Calculated properties

Task: estimate the r²SCAN result for Pd6Cu2Si (P42/mnm).
Answer: real part of the relative permittivity at 633 nm -8.3 and imaginary part of the dielectric function at 633 nm 18

Task: estimate the r²SCAN result for tetragonal La$_{2}$Co$_{3}$IrAs$_{4}$ (P-4m2).
Answer: net magnetic moment μ 0.00 μ_B/atom

Task: estimate the r²SCAN result for monoclinic RbKAgH$_{3}$ (P2$_{1}$/m).
Answer: Bader volume averaged over Rb sites 32.0 Å3, Bader volume averaged over K sites 23.1 Å3, Bader volume averaged over Ag sites 35.6 Å3 and Bader volume averaged over H sites 15.6 Å3

Q: What does rVV10 give for ZrWSe4 (Cm)?
A: The cell volume per atom is 23.3 Å3/atom.

Task: estimate the r2SCAN with HSE06 band edges result for V$_{O}$ in orthorhombic calcium pyroantimonate (Ca$_{2}$Sb$_{2}$O$_{7}$) (Imma) (site 8h at 0 0.09 0.27, in the growth that favours it most) (remark: further charges may be stable).
Answer: formation energy at the VBM for charge state +2 -3.36 eV, formation energy at the VBM for charge state +1 -0.92 eV and formation energy at the VBM for charge state 0 1.44 eV

Task: estimate the r2SCAN with HSE06 band edges result for a BaGe/Si (001) stack.
Answer: n-type barrier height 0.13 eV and p-type barrier height 0.99 eV

Q: What does r2SCAN+rVV10 give for trigonal WTiS$_{2}$Se$_{2}$ (P3m1)?
A: The cell volume per atom is 20.0 Å3/atom.

Q: What does r²SCAN give for LaGa2 on SiGe(001)?
A: The specific interfacial energy is 0.42 J/m^2.

Q: What does r²SCAN give for Hf2Pd3CuAl2 (P3m1)?
A: The total DOS at the Fermi energy calculated with SOC is 0.33 per eV per atom.

Q: What does r2SCAN+rVV10 give for rock-salt InTe (110)/half-Heusler DyNiSb (110)?
A: The closest atomic contact across the interface is 2.66 Å and the interfacial dipole shift is 0.91 eV.

Task: estimate the r²SCAN result for Ba2(Se2O5)(SeO3) (P-1).
Answer: E$_{f}$ -1.74 eV atom⁻¹

Q: What does r2SCAN+rVV10 give for monoclinic Ba$_{2}$VSe$_{4}$ (010) (P2$_{1}$/m) (top layer Se, then Ba$_{2}$VSe$_{2}$)?
A: The local magnetic moment of the topmost V atoms is 0.59 Bohr magnetons.